DFT results

We ran MACE-MPA-0 (machine-learned potential) on In3AlN4 [P-43m, #215] and found that its cell volume is 116.0 Å³ and its number of formula units Z is 1.

We ran AM05 on Ga3AlAsP3 [Pmm2, #25] and found that its cell volume is 166.7 Å³ and its number of atoms in the cell is 8.

When Lu6O3N2 [C2/m] is calculated with hybrid DFT (HSE06), the volume of the conventional unit cell is 317.4 Å³ and the number of atoms in the cell is 22.

When NbZrCoSi2 [C2/m, #12] is calculated with DFT (PBEsol), the volume of the unit cell (Z = 4) is 294.8 Å³.

We ran DFT (PBEsol) on BaFeCoP2 [I-4m2, #119] and found that its cell volume (10 atoms) is 170.8 Å³.

When ZrCu8 [I4/mmm] is calculated with SevenNet-l3i5 (machine-learned potential), the unit cell volume (Z = 2) is 237.7 Å³.

When GeZr3O8 [I4/mmm, #139] is calculated with SevenNet-l3i5 (machine-learned potential), the conventional cell volume (24 atoms) is 262.7 Å³.

We ran DFT (PBE) on CsCl-type SbIn [Pm-3m] and found that its unit-cell volume (Z = 1) is 54.95 Å³.

When Ge3Si3N8 [P-6, #174] is calculated with MACE-MPA-0 (machine-learned potential), the unit cell volume is 162.0 Å³ and the number of formula units Z is 1.

We ran DFT (r2SCAN) on Ca2InRhO6 [P21/c, #14] and found that its unit-cell volume (Z = 2) is 242.8 Å³.

When SiP2S6 [R3] is calculated with DFT (PBE), the cell volume (hexagonal axes) is 661.5 Å³, the number of formula units Z is 3 and the volume per atom is 24.50 Å³.

We ran DFT (r2SCAN) on TaO(AsO4) [Cc, #9] and found that its conventional cell volume is 380.2 Å³, its number of atoms in the cell is 28 and its volume per atom is 13.58 Å³.